Within r2SCAN, Cu2HgS2 (P21/c) is found to have a conventional cell volume (10 atoms) of 176.0 Å³.
Within r2SCAN, zavaritskite (BiOF) (P4/nmm) is found to have a cell volume (6 atoms) of 91.44 Å³.
Pt2SSe3 (P2/m) was studied in vdW-DF-cx, where its volume of the unit cell equals 246.7 Å³ and its number of formula units Z equals 2.
LaCmS3 (Pnma, no. 62) was studied in r2SCAN, where its unit-cell volume equals 482.6 Å³ and its number of atoms in the cell equals 20.
S2 Se1 Te1 Ti2 (P3m1, no. 156) was studied in r2SCAN+rVV10, where its unit cell volume equals 130.9 Å³ and its number of formula units Z equals 1.
Pb3SnSe4 (I4/mmm) was studied in r2SCAN+rVV10, where its unit cell volume equals 455.1 Å³ and its number of atoms in the cell equals 16.
Ga2 Y1 Zn2 (I4/mmm, no. 139) was studied in r2SCAN, where its cell volume equals 179.1 Å³ and its number of formula units Z equals 2.
In2Al3P4Sb (R3m) was studied in SevenNet-l3i5 (machine-learned potential), where its unit cell volume (hexagonal axes, 30 atoms) equals 743.5 Å³.